r²SCAN+rVV10 predicts that C14H12F2N6O2S [P-1, no. 2] has a distance to the convex hull of 321 meV/atom, an energy of cohesion of 4.92 eV per atom and a density of 1.67 g/cc.
DFT-r2SCAN gives KPtO2 [Cmcm, no. 63] a distance to the convex hull of 31 meV/atom, an energy of cohesion of 4.11 eV per atom, a density of 5.72 g/cc and a ΔEf with SOC of -1.069 eV per atom.
r²SCAN+U predicts that NaMnScF6 [P42nm] has a distance to the convex hull of 4 meV/atom and a density of 3.26 g/cc.
r²SCAN+U gives CrVO3 [R-3] a distance to the convex hull of 1 meV/atom and a density of 5.05 g/cc.